Computed values

PET-OMAD-S (machine-learned potential) predicts that rock-salt zirconium carbide (+3% biaxial strain in the (110) plane) has a lowest optical phonon at the zone centre (negative if imaginary) of 329.4 cm⁻¹.
HSE06 predicts that SnGe3Si6 in No. 44 (+1.5% biaxial strain in the (100) plane) has a volume of 22.7 Å³ per atom.
r2SCAN+rVV10 predicts that Fm-3m TaC(100) on Pm-3m ZrRu(110) has a work of separation of 3.41 J/m², a shortest distance across of 2.33 Å and a contact potential of -0.573 eV.
HSE06+SOC gives electrons in Ba3SiO5 in P-43m a Seebeck coefficient at 600 K (doping 1e+18 per cm³) of -472 μV/K, a Seebeck coefficient at 600 K (doping 1e+19 per cm³) of -278 μV/K and a Seebeck coefficient at 600 K (doping 1e+20 per cm³) of -108 μV/K.
r2SCAN with HSE06 band edges predicts that a Si_Al center in Cu2InAlSe4 (copper indium aluminum selenide) in No. 121 has a transition level above valence band (+1/0) of 1.16 eV and a transition level below conduction band (+1/0) of 0.02 eV.
BLYP gives K2Si2O5 (potassium disilicate) in No. 9 (remark: it relaxed far from the starting structure) a formation energy of -2.60 eV per atom. As measured, K2Si2O5 (Cc) has a formation enthalpy of -2508.7 kJ/mol (monoclinic, 298 K).
r2SCAN predicts that Sc2Hf3Si4 in P21/c has a resistivity times mean free path along worst axis of 27.8 ×10⁻¹⁶ Ω m².
HSE06+SOC predicts that holes in Sn3F8 (tritin octafluoride) in No. 14 has a Seebeck coefficient at 900 K (doping 1e+18 per cm³) of 789 μV/K, a Seebeck coefficient at 900 K (doping 1e+19 per cm³) of 590 μV/K, a Seebeck coefficient at 900 K (doping 1e+20 per cm³) of 392 μV/K and a Seebeck coefficient at 900 K (doping 1e+21 per cm³) of 195 μV/K.
HSE06 gives Fe migration by the vacancy mechanism in Al2O3 in R-3c (corundum, on Al's site, paired with a vacancy of Al, charge -3, unpaired electrons: 5) (remark: 1 of the search's elastic bands or relaxations gave no result, which could hide a lower path) a migration barrier (in all three dimensions) of 2.37 eV and a top of the highest hop in which the guest moves of 2.12 eV.
HSE06 gives a random alloy of MoSe1.879Te0.121 in R3m a gaps to the conduction edge at other points (near k = (0.33, 0.33, 0.25)) of 1.51 eV.
r2SCAN+U gives MgFeSnF6 (magnesium iron tin fluoride) in No. 5 a magnetisation of 0.37 T.
r2SCAN+rVV10 gives PdTe2 (palladium ditelluride) in No. 12 a permittivity at 633 nm (ε1) of -11 and a permittivity at 633 nm (ε2) of 23.
r2SCAN gives Pt8Al2Sb in C2/m an elastic constant (C11) of 278 GPa, an elastic constant (C12) of 181 GPa, an elastic constant (C13) of 164 GPa, an elastic constant (C22) of 273 GPa, an elastic constant (C23) of 188 GPa and an elastic constant (C33) of 176 GPa.
r2SCAN gives MoMn8Ru3 intermetallic in No. 156 a states at the Fermi level per eV per atom of its element (Mo 4d) of 1.20, a states at the Fermi level per eV per atom of its element (Mn 3d) of 0.64 and a states at the Fermi level per eV per atom of its element (Ru 4d) of 0.85.
PBEsol gives GaInPSb in No. 156 (remark: without LO-TO splitting) a highest zone-center phonon frequency of 307 cm⁻¹.
r2SCAN predicts that Mn6GeSi in P4/mmm has an elastic constant (C11) of 161 GPa, an elastic constant (C12) of 41.6 GPa, an elastic constant (C13) of 58.7 GPa, an elastic constant (C33) of 148 GPa, an elastic constant (C44) of 99.6 GPa and an elastic constant (C66) of 92.5 GPa.